Simulation summary

r²SCAN+SOC gives positive charge carriers (holes) in Ge4As2Te7 (space group R-3m) (remark: The undoped crystal's own electrons and holes change the coefficient by 10 μV/K or more up to 10¹⁸ per cm³ at 300 K, up to 10¹⁹ at 600 K and up to 10²⁰ at 900 K, and the second set's often at heavier doping and lower temperature too. Those values hang on the gap, and on giving electrons and holes the same relaxation time. r2SCAN can close a real gap) a Seebeck coefficient at 600 K (doping 1e+20 per cm³) of 163 μV/K and a Seebeck coefficient at 600 K (doping 1e+21 per cm³) of 61 μV/K.
HSE06 gives positive charge carriers (holes) in Tm2O2S (space group P-3m1) a Seebeck coefficient at 600 K (doping 1e+18 per cm³) of 688 μV/K, a Seebeck coefficient at 600 K (doping 1e+19 per cm³) of 489 μV/K, a Seebeck coefficient at 600 K (doping 1e+20 per cm³) of 292 μV/K and a Seebeck coefficient at 600 K (doping 1e+21 per cm³) of 104 μV/K.
r²SCAN+SOC predicts that holes in Ba3BiN (space group P63/mmc) (remark: The undoped crystal's own electrons and holes change the coefficient by 10 μV/K or more up to 10¹⁸ per cm³ at 900 K, and the second set's often at heavier doping and lower temperature too. Those values hang on the gap, and on giving electrons and holes the same relaxation time. r2SCAN usually makes a gap too narrow. HSE06 gives these bands a gap of 0.99 eV) has a Seebeck coefficient at 600 K (doping 1e+18 per cm³) of 476 μV/K, a Seebeck coefficient at 600 K (doping 1e+19 per cm³) of 283 μV/K, a Seebeck coefficient at 600 K (doping 1e+20 per cm³) of 125 μV/K and a Seebeck coefficient at 600 K (doping 1e+21 per cm³) of 57 μV/K.
r²SCAN+SOC gives conduction electrons in Sc2CaO4 (space group Fd-3m) a Seebeck coefficient at 600 K (doping 1e+18 per cm³) of -632 μV/K, a Seebeck coefficient at 600 K (doping 1e+19 per cm³) of -434 μV/K, a Seebeck coefficient at 600 K (doping 1e+20 per cm³) of -242 μV/K and a Seebeck coefficient at 600 K (doping 1e+21 per cm³) of -87 μV/K.
r²SCAN+SOC gives conduction electrons in AlBiTeO6 (space group P-31c) a Seebeck coefficient at 600 K (doping 1e+18 per cm³) of -516 μV/K, a Seebeck coefficient at 600 K (doping 1e+19 per cm³) of -322 μV/K, a Seebeck coefficient at 600 K (doping 1e+20 per cm³) of -162 μV/K and a Seebeck coefficient at 600 K (doping 1e+21 per cm³) of -82 μV/K.
HSE06+SOC predicts that positive charge carriers (holes) in UK4O5 (space group P-1) (remark: The holes are so heavy that they may hop rather than move in bands, which the calculation assumes) has a Seebeck coefficient at 600 K (doping 1e+18 per cm³) of 819 μV/K, a Seebeck coefficient at 600 K (doping 1e+19 per cm³) of 620 μV/K, a Seebeck coefficient at 600 K (doping 1e+20 per cm³) of 422 μV/K and a Seebeck coefficient at 600 K (doping 1e+21 per cm³) of 220 μV/K.
HSE06+SOC gives positive charge carriers (holes) in NbInO4 (space group Pnc2) a Seebeck coefficient at 600 K (doping 1e+18 per cm³) of 757 μV/K, a Seebeck coefficient at 600 K (doping 1e+19 per cm³) of 558 μV/K, a Seebeck coefficient at 600 K (doping 1e+20 per cm³) of 361 μV/K and a Seebeck coefficient at 600 K (doping 1e+21 per cm³) of 174 μV/K.
HSE06+SOC gives conduction electrons in spinel In2ZnO4 (space group Fd-3m) a Seebeck coefficient at 600 K (doping 1e+18 per cm³) of -399 μV/K, a Seebeck coefficient at 600 K (doping 1e+19 per cm³) of -209 μV/K and a Seebeck coefficient at 600 K (doping 1e+20 per cm³) of -68 μV/K.
r²SCAN+SOC predicts that positive charge carriers (holes) in spinel-type Al2HgSe4 (remark: The undoped crystal's own electrons and holes change the coefficient by 10 μV/K or more up to 10¹⁸ per cm³ at 900 K, and the second set's often at heavier doping and lower temperature too. Those values hang on the gap, and on giving electrons and holes the same relaxation time. r2SCAN usually makes a gap too narrow. HSE06 gives these bands a gap of 1.27 eV) has a Seebeck coefficient at 600 K (doping 1e+18 per cm³) of 694 μV/K, a Seebeck coefficient at 600 K (doping 1e+19 per cm³) of 497 μV/K, a Seebeck coefficient at 600 K (doping 1e+20 per cm³) of 302 μV/K and a Seebeck coefficient at 600 K (doping 1e+21 per cm³) of 119 μV/K.
HSE06+SOC predicts that holes in Mg3WO6 (space group P21/c) has a Seebeck coefficient at 600 K (doping 1e+18 per cm³) of 794 μV/K, a Seebeck coefficient at 600 K (doping 1e+19 per cm³) of 595 μV/K, a Seebeck coefficient at 600 K (doping 1e+20 per cm³) of 398 μV/K and a Seebeck coefficient at 600 K (doping 1e+21 per cm³) of 207 μV/K.
r²SCAN+SOC gives positive charge carriers (holes) in AlGaZnO4 (space group Imma) a Seebeck coefficient at 600 K (doping 1e+18 per cm³) of 858 μV/K, a Seebeck coefficient at 600 K (doping 1e+19 per cm³) of 659 μV/K, a Seebeck coefficient at 600 K (doping 1e+20 per cm³) of 461 μV/K and a Seebeck coefficient at 600 K (doping 1e+21 per cm³) of 265 μV/K.
r²SCAN+SOC gives positive charge carriers (holes) in SnBiBS4 (space group P21) a Seebeck coefficient at 600 K (doping 1e+18 per cm³) of 644 μV/K, a Seebeck coefficient at 600 K (doping 1e+19 per cm³) of 446 μV/K, a Seebeck coefficient at 600 K (doping 1e+20 per cm³) of 249 μV/K and a Seebeck coefficient at 600 K (doping 1e+21 per cm³) of 72 μV/K.
HSE06+SOC gives positive charge carriers (holes) in Ga2Si2O7 (space group P21/c) (remark: The holes are so heavy that they may hop rather than move in bands, which the calculation assumes) a Seebeck coefficient at 600 K (doping 1e+18 per cm³) of 849 μV/K, a Seebeck coefficient at 600 K (doping 1e+19 per cm³) of 650 μV/K, a Seebeck coefficient at 600 K (doping 1e+20 per cm³) of 452 μV/K and a Seebeck coefficient at 600 K (doping 1e+21 per cm³) of 252 μV/K.
HSE06+SOC predicts that positive charge carriers (holes) in CdHg2Te2S (space group Cmc21) has a Seebeck coefficient at 600 K (doping 1e+18 per cm³) of 494 μV/K, a Seebeck coefficient at 600 K (doping 1e+19 per cm³) of 383 μV/K, a Seebeck coefficient at 600 K (doping 1e+20 per cm³) of 200 μV/K and a Seebeck coefficient at 600 K (doping 1e+21 per cm³) of 65 μV/K.
r²SCAN+SOC gives electrons in YPSe4 (space group P-1) a Seebeck coefficient at 600 K (doping 1e+18 per cm³) of -622 μV/K, a Seebeck coefficient at 600 K (doping 1e+19 per cm³) of -424 μV/K, a Seebeck coefficient at 600 K (doping 1e+20 per cm³) of -231 μV/K and a Seebeck coefficient at 600 K (doping 1e+21 per cm³) of -77 μV/K.
HSE06+SOC predicts that positive charge carriers (holes) in Sr3SiO5 (space group P4/ncc) has a Seebeck coefficient at 600 K (doping 1e+18 per cm³) of 842 μV/K, a Seebeck coefficient at 600 K (doping 1e+19 per cm³) of 643 μV/K, a Seebeck coefficient at 600 K (doping 1e+20 per cm³) of 445 μV/K and a Seebeck coefficient at 600 K (doping 1e+21 per cm³) of 247 μV/K.